1. vertical CaFI/MoO3 heterostructure of monolayers: r2SCAN+rVV10 (remark: unreliable, as it has next to no gap) binding energy E_b 7.49 meV/Å^2, vertical distance between the layers 3.20 Å, interfacial dipole step ΔV -0.378 eV
2. LiMnFeF6 (P321): r2SCAN+U dν/dP of the highest-wavenumber mode 5.3 cm-1/GPa, Gruneisen parameter of the highest phonon mode 0.68, lowest Grüneisen parameter among modes from 50 cm-1 upward -0.5, volumetric elastic modulus 70 GPa
3. Mg3In2S6 (P3m1): r2SCAN+rVV10 shifted to the HSE06 gap n_o(589 nm) 2.43, index of refraction along c at a wavelength of 589 nm 2.52
4. Na2TiSi4O11·2H2O (P4212): r2SCAN shifted to the HSE06 gap n_o(589 nm) 1.55, index of refraction along c at a wavelength of 589 nm 1.58
5. MgTe2(100)/Cu2HgSiTe4(110): r2SCAN+rVV10 with HSE06 band edges VBM of MgTe2 relative to Cu2HgSiTe4 -0.40 eV, CBM of MgTe2 relative to Cu2HgSiTe4 0.65 eV
6. Cd3HgS2Se2 (P3m1): PET-OMat-S (machine-learned potential) lowest Γ-point phonon frequency excluding acoustic modes (imaginary reported as negative) 24.19 cm⁻¹, orientation-averaged phonon thermal conductivity at 300 K 1.840 W/m-K, phonon thermal conductivity κ_ph in the plane normal to c at 300 K 2.040 W/m-K, κ_ph ∥ c at 300 K 1.438 W/m-K, average κ_L at 300 K (isotopically pure) 1.866 W/m-K
7. BaWO4-II, mobile holes (h⁺): r2SCAN+SOC (remark: The holes are so heavy that they may hop rather than move in bands, which the calculation assumes) thermoelectric power at 900 K and a carrier density of 1e+18 cm⁻³ 821 uV/K, thermoelectric power at 900 K and a carrier density of 1e+19 cm⁻³ 622 uV/K, thermoelectric power at 900 K and a carrier density of 1e+20 cm⁻³ 424 uV/K, thermoelectric power at 900 K and a carrier density of 1e+21 cm⁻³ 229 uV/K
8. Fe5Sn (C2/m): r²SCAN elastic stiffness constant C11 299 GPa, elastic stiffness constant C12 55.3 GPa, elastic stiffness constant C13 101 GPa, elastic stiffness constant C22 288 GPa, elastic stiffness constant C23 120 GPa, elastic stiffness constant C33 233 GPa
9. AuAlTe (C2/m), electron carriers: HSE06+SOC thermoelectric power at 300 K and a carrier density of 1e+18 cm⁻³ -9 uV/K, thermoelectric power at 300 K and a carrier density of 1e+19 cm⁻³ -9 uV/K, thermoelectric power at 300 K and a carrier density of 1e+20 cm⁻³ -13 uV/K, thermoelectric power at 300 K and a carrier density of 1e+21 cm⁻³ -26 uV/K
10. Rb2NpTa3O12 (R-3m): r²SCAN m_e* (DOS) 38 mₑ, N_C (300 K) 6e+21 per cm³, energy distance from the lowest conduction band to the next 0.56 eV, hole effective mass 2.9 mₑ, hole DOS effective mass 11 mₑ, 300 K effective density of valence-band states N_V 9.4e+20 per cm³
11. RaNiH6 (R-3m): r²SCAN electron band mass 0.51 mₑ
12. ZnMnO(PO4) (C2/c): HSE calculated lowest direct bandgap 2.77 eV